DFT results

When Ag$_3$NbSe$_4$ [P$\bar{4}$3m] is calculated with PBEsol, the volume of the unit cell is 225.0 Å³, the number of formula units Z is 1 and the volume per atom is 28.12 Å³.
We ran N12 on YScAl$_4$ [F$\bar{4}$3m] and found that its volume of the unit cell (Z = 4) is 452.0 Å³.
We ran PET-OMat-S (machine-learned potential) on RbFeF3 [Pm-3m] (remark: not the ground state) and found that its volume of the unit cell (Z = 1) is 76.46 Å³.
When SrMg$_2$N$_2$ [P$\bar{3}$m1] is calculated with r2SCAN0, the volume of the unit cell (Z = 1) is 70.55 Å³.
We ran PET-MAD-S 1.6 (machine-learned potential) on CaCuP [P6$_3$/mmc] and found that its volume of the unit cell is 109.7 Å³ and its number of atoms in the cell is 6.
We ran r2SCAN+rVV10 on aluminum chloride [No. 12] and found that its volume of the unit cell (Z = 4) is 352.8 Å³ and its volume per atom is 22.05 Å³.
When CrPb$_4$ [Im$\bar{3}$m] is calculated with r2SCAN (remark: not the ground state), the volume of the unit cell is 297.8 Å³ and the number of atoms in the cell is 10.
We ran r2SCAN on Mn$_5$Cu$_3$ [P4/mmm] and found that its volume of the unit cell (8 atoms) is 106.8 Å³.
When MnCo [P4/mmm] is calculated with PBEsol, the volume of the unit cell (Z = 1) is 20.23 Å³.
We ran r2SCAN on Hf$_2$Cr$_3$Al [R$\bar{3}$m] and found that its volume of the unit cell (hexagonal axes) is 302.2 Å³ and its number of formula units Z is 3.
When Si$_3$C$_2$Ge [P3m1] is calculated with PET-OMat-S (machine-learned potential), the volume of the unit cell (6 atoms) is 78.99 Å³.
We ran r2SCAN+rVV10 on Tl$_2$MgTe$_2$ [P$\bar{3}$m1] and found that its volume of the unit cell (5 atoms) is 159.2 Å³.
We ran PET-OMat-S (machine-learned potential) on LaAu$_4$Sn$_3$ [P4/mmm] and found that its volume of the unit cell (Z = 1) is 196.4 Å³.
When Co [Fm-3m] is calculated with r2SCAN, the volume of the unit cell (4 atoms) is 43.33 Å³.
When HgNiF$_6$ [R$\bar{3}$] is calculated with r2SCAN, the volume of the unit cell (hexagonal axes, 24 atoms) is 272.6 Å³ and the volume per atom is 11.36 Å³.
When AgCu$_2$AsSe$_4$ [I$\bar{4}$2m] is calculated with SG4, the volume of the unit cell (16 atoms) is 354.8 Å³ and the volume per atom is 22.18 Å³.
When TaVCN [P4/mmm] is calculated with PBE, the volume of the unit cell (4 atoms) is 40.32 Å³.
We ran r2SCAN on AgHgS [P2$_1$/c] and found that its volume of the unit cell is 286.4 Å³, its number of formula units Z is 4 and its volume per atom is 23.87 Å³.
When ZnS [P42/mnm] is calculated with HSE06, the volume of the unit cell is 167.9 Å³, the number of atoms in the cell is 8 and the volume per atom is 20.99 Å³.
We ran r2SCAN on CaZn$_3$In [I4mm] and found that its volume of the unit cell is 205.7 Å³ and its number of formula units Z is 2.
We ran SevenNet-0 (machine-learned potential) on CaSF [C2/m] and found that its volume of the unit cell (Z = 4) is 233.8 Å³.
We ran r2SCAN+rVV10 on In$_4$SiS$_4$ [I$\bar{4}$] and found that its volume of the unit cell is 482.6 Å³ and its number of formula units Z is 2.
We ran r2SCAN+rVV10 on CsCl-type LiHg and found that its volume of the unit cell is 34.90 Å³ and its number of atoms in the cell is 2.
When B$_3$PAsSb [Cm] is calculated with optPBE-vdW, the volume of the unit cell (Z = 2) is 176.4 Å³.